Computed values

HSE06 with spin–orbit coupling run on orthorhombic Cs2Te5 [Cmcm, #63], negative charge carriers (e⁻) finished: maximum PF/τ at 300 K with a Seebeck coefficient of at least 100 μV/K in magnitude = 7.9 ×10¹⁰ W/(m K² s)
HSE06 with spin–orbit coupling run on monoclinic CaS3O10 [P2_1/c, #14], negative charge carriers (e⁻) finished: maximum power factor per unit relaxation time (PF/τ) at 300 K = 3.3 ×10¹⁰ W/(m K² s), maximum power factor per unit relaxation time (PF/τ) at 600 K = 5.7 ×10¹⁰ W/(m K² s), maximum power factor per unit relaxation time (PF/τ) at 900 K = 5.9 ×10¹⁰ W/(m K² s)
HSE06 with spin–orbit coupling run on orthorhombic Cd2ZnSe3 [Imm2, #44], holes finished: maximum power factor per unit relaxation time (PF/τ) at 300 K = 6.5 ×10¹⁰ W/(m K² s), maximum power factor per unit relaxation time (PF/τ) at 600 K = 23 ×10¹⁰ W/(m K² s), maximum power factor per unit relaxation time (PF/τ) at 900 K = 47 ×10¹⁰ W/(m K² s)
r²SCAN with spin–orbit coupling run on rhombohedral CaGeF6 [R-3, #148], holes (remark: The holes are so heavy that they may hop rather than move in bands, which the calculation assumes) finished: maximum power factor per unit relaxation time (PF/τ) at 300 K = 6.0 ×10¹⁰ W/(m K² s), maximum power factor per unit relaxation time (PF/τ) at 600 K = 6.3 ×10¹⁰ W/(m K² s), maximum power factor per unit relaxation time (PF/τ) at 900 K = 5.7 ×10¹⁰ W/(m K² s)
r²SCAN with spin–orbit coupling run on monoclinic In2Te2Se [Cc, #9], holes finished: maximum PF/τ at 300 K with a Seebeck coefficient of at least 100 μV/K in magnitude = 5.4 ×10¹⁰ W/(m K² s)
HSE06 with spin–orbit coupling run on orthorhombic InBF4 [Pmn2_1, #31], negative charge carriers (e⁻) finished: maximum power factor per unit relaxation time (PF/τ) at 300 K = 14 ×10¹⁰ W/(m K² s), maximum power factor per unit relaxation time (PF/τ) at 600 K = 38 ×10¹⁰ W/(m K² s), maximum power factor per unit relaxation time (PF/τ) at 900 K = 60 ×10¹⁰ W/(m K² s)
r²SCAN with spin–orbit coupling run on tetragonal CsPb2Cl5, holes finished: maximum power factor per unit relaxation time (PF/τ) at 300 K = 24 ×10¹⁰ W/(m K² s), maximum power factor per unit relaxation time (PF/τ) at 600 K = 30 ×10¹⁰ W/(m K² s), maximum power factor per unit relaxation time (PF/τ) at 900 K = 29 ×10¹⁰ W/(m K² s)
HSE06 with spin–orbit coupling run on rhombohedral Nb2O3 [R-3, #148], holes finished: maximum power factor per unit relaxation time (PF/τ) at 300 K = 4.1 ×10¹⁰ W/(m K² s), maximum power factor per unit relaxation time (PF/τ) at 600 K = 9.7 ×10¹⁰ W/(m K² s), maximum power factor per unit relaxation time (PF/τ) at 900 K = 13 ×10¹⁰ W/(m K² s)
r²SCAN with spin–orbit coupling run on Ta2O5 [C2], holes finished: maximum power factor per unit relaxation time (PF/τ) at 300 K = 13 ×10¹⁰ W/(m K² s), maximum power factor per unit relaxation time (PF/τ) at 600 K = 39 ×10¹⁰ W/(m K² s), maximum power factor per unit relaxation time (PF/τ) at 900 K = 58 ×10¹⁰ W/(m K² s)
r²SCAN with spin–orbit coupling run on trigonal Ba3Ga2HfO8 [P-3m1, #164], holes (remark: The holes are so heavy that they may hop rather than move in bands, which the calculation assumes) finished: maximum power factor per unit relaxation time (PF/τ) at 300 K = 9.4 ×10¹⁰ W/(m K² s), maximum power factor per unit relaxation time (PF/τ) at 600 K = 10 ×10¹⁰ W/(m K² s), maximum power factor per unit relaxation time (PF/τ) at 900 K = 11 ×10¹⁰ W/(m K² s)
HSE run on tetragonal SmAsO4 [I4_1/a, #88], negative charge carriers (e⁻) finished: maximum PF/τ at 300 K with a Seebeck coefficient of at least 100 μV/K in magnitude = 20 ×10¹⁰ W/(m K² s)
HSE06 with spin–orbit coupling run on trigonal Mo2Te3Se [P3m1, #156], holes finished: maximum power factor per unit relaxation time (PF/τ) at 300 K = 8.2 ×10¹⁰ W/(m K² s), maximum power factor per unit relaxation time (PF/τ) at 600 K = 16 ×10¹⁰ W/(m K² s), maximum power factor per unit relaxation time (PF/τ) at 900 K = 24 ×10¹⁰ W/(m K² s)
HSE06 with spin–orbit coupling run on orthorhombic HgZnS2 [Pmn2_1, #31], holes finished: maximum power factor per unit relaxation time (PF/τ) at 300 K = 8.3 ×10¹⁰ W/(m K² s), maximum power factor per unit relaxation time (PF/τ) at 600 K = 20 ×10¹⁰ W/(m K² s), maximum power factor per unit relaxation time (PF/τ) at 900 K = 40 ×10¹⁰ W/(m K² s)
HSE06 with spin–orbit coupling run on 2H-WS2 [P6_3/mmc, #194], negative charge carriers (e⁻) finished: maximum power factor per unit relaxation time (PF/τ) at 300 K = 36 ×10¹⁰ W/(m K² s), maximum power factor per unit relaxation time (PF/τ) at 600 K = 78 ×10¹⁰ W/(m K² s), maximum power factor per unit relaxation time (PF/τ) at 900 K = 110 ×10¹⁰ W/(m K² s)
HSE06 with spin–orbit coupling run on BaCa2P2 [P-3m1], electrons finished: maximum power factor per unit relaxation time (PF/τ) at 300 K = 11 ×10¹⁰ W/(m K² s), maximum power factor per unit relaxation time (PF/τ) at 600 K = 28 ×10¹⁰ W/(m K² s), maximum power factor per unit relaxation time (PF/τ) at 900 K = 48 ×10¹⁰ W/(m K² s)
HSE06 with spin–orbit coupling run on AgAsS [Pnma], holes finished: maximum power factor per unit relaxation time (PF/τ) at 300 K = 6.4 ×10¹⁰ W/(m K² s), maximum power factor per unit relaxation time (PF/τ) at 600 K = 20 ×10¹⁰ W/(m K² s), maximum power factor per unit relaxation time (PF/τ) at 900 K = 36 ×10¹⁰ W/(m K² s)